Task: estimate the r²SCAN result for Rb3CuSi4 (Pmmn).
Answer: average volume per atom 30.8 Å³ per atom

Q: What does r²SCAN give for K₂Mg₃P₄Si (#21)?
A: The Si–P nearest-neighbor distance is 2.32 Å, the Mg–P nearest-neighbor distance is 2.51 Å and the K–P nearest-neighbor distance is 3.44 Å.